DFT results

compound & space group & method & formation energy [eV/atom] \\
\hline
PbHgCu$_{2}$S$_{3}$Se & Cm & PET-OMAD-S (machine-learned potential) & -0.22 \\
Sr-Mg-Au-In compound SrMgAu$_{2}$In & I-4m2 & DFT-r2SCAN & -0.67 \\
Ta-Nb-Al compound TaNb$_{6}$Al & I4/mmm & DFT-r2SCAN & -0.09 \\
Ta2Au2Ge & P4/mbm & DFT-r2SCAN & 0.35 \\